At the r²SCAN+rVV10 level, monolayer GeS stacked on monolayer HfS₂ shows a binding energy of 16.24 meV/Å², a spacing of 3.214 Å and an interface dipole of -0.154 eV.
According to r²SCAN+rVV10, monolayer MoSe₂ stacked on monolayer HfNCl has a binding energy of 14.52 meV/Å², a spacing of 3.437 Å and an interface dipole of 0.108 eV.
According to r²SCAN+rVV10, monolayer PtSe₂ stacked on monolayer W₀.₂₅Mo₀.₇₅Se₂ has a binding energy of 15.9 meV/Å², a spacing of 3.49 Å and an interface dipole of 0.0484 eV.
At the r²SCAN+rVV10 level, monolayer PtTeSe stacked on monolayer SiH shows a binding energy of 8.81 meV/Å², a spacing of 2.704 Å and an interface dipole of 0.083 eV.
At the r²SCAN+rVV10 level, MoSSe on PtSSe shows a binding energy of 16.07 meV/Å², a spacing of 3.554 Å and an interface dipole of -0.048 eV.
At the r²SCAN+rVV10 level, monolayer WSeTe stacked on monolayer MgAl₂Se₄ shows a binding energy of 14.06 meV/Å², a spacing of 3.929 Å and an interface dipole of 0.027 eV.
At the r²SCAN+rVV10 level, monolayer WSTe stacked on monolayer PtSe₂ shows a binding energy of 16.88 meV/Å², a spacing of 3.674 Å and an interface dipole of -0.255 eV.
At the r²SCAN+rVV10 level, ZrSeS on MoSe2 shows a binding energy of 15.37 meV/Å², a spacing of 3.396 Å and an interface dipole of 0.065 eV.
According to r²SCAN+rVV10, monolayer W₀.₅Mo₀.₅Se₂ stacked on monolayer MoSe₂ has a binding energy of 17.31 meV/Å², a spacing of 3.547 Å and an interface dipole of 0.008 eV.
According to r²SCAN+rVV10, monolayer WS₂ stacked on monolayer MoSi₂N₄ has a binding energy of 19.58 meV/Å², a spacing of 3.297 Å and an interface dipole of 0.121 eV.
At the r²SCAN+rVV10 level, MgCl2 on HfS3 shows a binding energy of 11.5 meV/Å², a spacing of 3.55 Å and an interface dipole of -0.0296 eV.
At the r²SCAN+rVV10 level, monolayer ZrSeS stacked on monolayer PtSTe (remark: unreliable, as it has next to no gap) shows a binding energy of 14.7 meV/Å², a spacing of 3.54 Å and an interface dipole of 0.266 eV.
According to r²SCAN+rVV10, monolayer BN stacked on monolayer MoSeTe has a binding energy of 16.8 meV/Å², a spacing of 3.68 Å and an interface dipole of -0.195 eV.
At the r²SCAN+rVV10 level, LaOBr on WSeTe shows a binding energy of 12.9 meV/Å², a spacing of 3.74 Å and an interface dipole of -0.0628 eV.
According to r²SCAN+rVV10, MgBr2 on HfS3 has a binding energy of 12.2 meV/Å², a spacing of 3.49 Å and an interface dipole of -0.0349 eV.
According to r²SCAN+rVV10, monolayer CdPSe₃ stacked on monolayer MoSi₂N₄ has a binding energy of 15.72 meV/Å², a spacing of 3.397 Å and an interface dipole of 0.094 eV.